Within r2SCAN, the cubic Sc₃InO(111) surface (space group Pm3̄m) (terminated by half a plane of O, with Sc₃In beneath) is found to have a tensile surface stress averaged over directions of 0.7 N/m. Within r2SCAN, the antiperovskite Ca₃SnO(210) surface (space group Pm3̄m) (terminated by half a plane of CaSn, with Ca₂O beneath) is found to have a tensile surface stress averaged over directions of 0.1 N/m. Within r2SCAN, the monoclinic Sc₂CoSi₂(201̄) surface (space group C2/m) (Sc-terminated, with ScSi beneath) is found to have a tensile surface stress averaged over directions of 0.6 N/m. Within r2SCAN, the orthorhombic molybdenum monoboride(010) surface (B-terminated, with Mo beneath) is found to have a tensile surface stress averaged over directions of 3.5 N/m. Within r2SCAN, the monoclinic Bi₂Te₂O₇(001) surface (space group C2/m) (terminated by half a plane of O, with Te beneath) is found to have a tensile surface stress averaged over directions of -0.4 N/m. Within r2SCAN, the (101) surface of BaPd2As2 (space group P4/mmm) (ending in half a plane of Pd over As) is found to have a tensile surface stress averaged over directions of 0.9 N/m. Within r2SCAN, the (010) surface of NiBi (space group Cmcm) (ending in Bi over Ni) is found to have a tensile surface stress averaged over directions of 2.1 N/m. Within r2SCAN, the hexagonal CaCdSn(101̄0) surface (space group P6̄2m) (Ca-terminated, with Sn beneath) is found to have a tensile surface stress averaged over directions of 0.7 N/m.